* Ca2GeSi (Amm2): DFT (r2SCAN) elastic constant (C11) 116 GPa, elastic constant (C12) 28.2 GPa, elastic constant (C13) 28.2 GPa, elastic constant (C22) 104 GPa, elastic constant (C23) 27.7 GPa, elastic constant (C33) 100 GPa
* FeMnCl4 (C2/m): r²SCAN+U+rVV10 elastic constant (C46) 3.8 GPa
* LaScAs2O8 (P-3m1): DFT (r2SCAN) elastic constant (C11) 182 GPa, elastic constant (C12) 101 GPa, elastic constant (C13) 60.1 GPa, elastic constant (C33) 167 GPa, elastic constant (C44) 40.4 GPa, elastic constant (C14) 19.3 GPa
* CaYIrGe2 (C2/m): DFT (r2SCAN) elastic constant (C11) 147 GPa, elastic constant (C12) 53.9 GPa, elastic constant (C13) 50.0 GPa, elastic constant (C22) 168 GPa, elastic constant (C23) 66.0 GPa, elastic constant (C33) 147 GPa
* RhAsP (P21/c): DFT (r2SCAN) elastic constant (C11) 308 GPa, elastic constant (C12) 77.0 GPa, elastic constant (C13) 86.9 GPa, elastic constant (C22) 381 GPa, elastic constant (C23) 72.2 GPa, elastic constant (C33) 317 GPa
* SnIn2Zn2 (P2/m): DFT (r2SCAN) (remark: elastically unstable) elastic constant (C11) 62.5 GPa, elastic constant (C12) 37.9 GPa, elastic constant (C13) 46.4 GPa, elastic constant (C22) 53.5 GPa, elastic constant (C23) 47.8 GPa, elastic constant (C33) 78.9 GPa
* PrOs4Sb12 (Im-3): DFT (r2SCAN) elastic constant (C11) 224 GPa, elastic constant (C12) 53.1 GPa, elastic constant (C44) 48.5 GPa
* potassium beryllium phosphate (Pna21): DFT (r2SCAN) elastic constant (C44) 53.6 GPa, elastic constant (C55) 30.4 GPa, elastic constant (C66) 49.9 GPa
* In4Co2Sc5 (Pbam): DFT (r2SCAN) elastic constant (C11) 146 GPa, elastic constant (C12) 46.1 GPa, elastic constant (C13) 57.8 GPa, elastic constant (C22) 159 GPa, elastic constant (C23) 50.9 GPa, elastic constant (C33) 129 GPa
* Sc4Te5S (C2/m): r²SCAN+rVV10 elastic constant (C44) 25.5 GPa, elastic constant (C55) 21.8 GPa, elastic constant (C66) 27.6 GPa, elastic constant (C15) 1.5 GPa, elastic constant (C25) -0.5 GPa, elastic constant (C35) -1.7 GPa
* Cd2MgO3 (Cc): DFT (r2SCAN) elastic constant (C44) 23.8 GPa, elastic constant (C55) 21.3 GPa, elastic constant (C66) 32.5 GPa, elastic constant (C15) 17.9 GPa, elastic constant (C25) -12.9 GPa, elastic constant (C35) 1.3 GPa
* Ca2SnS3 (Immm): DFT (r2SCAN) elastic constant (C44) 25.1 GPa, elastic constant (C55) 56.3 GPa, elastic constant (C66) 25.5 GPa
* Cd3Ba4Li2P6 (Cmcm): r²SCAN+rVV10 elastic constant (C44) 32.2 GPa, elastic constant (C55) 37.2 GPa, elastic constant (C66) 42.8 GPa
* Ni4CoSc5 (P4/mmm): DFT (r2SCAN) elastic constant (C11) 179 GPa, elastic constant (C12) 71.9 GPa, elastic constant (C13) 83.3 GPa, elastic constant (C33) 174 GPa, elastic constant (C44) 52.5 GPa, elastic constant (C66) 55.2 GPa
* GaZn5La6 (Cmmm): DFT (r2SCAN) elastic constant (C44) 35.7 GPa, elastic constant (C55) 35.1 GPa, elastic constant (C66) 16.0 GPa
* AlGaAg2Te4 (I-4): r²SCAN+rVV10 elastic constant (C11) 65.7 GPa, elastic constant (C12) 41.5 GPa, elastic constant (C13) 42.8 GPa, elastic constant (C33) 60.7 GPa, elastic constant (C44) 23.4 GPa, elastic constant (C66) 24.0 GPa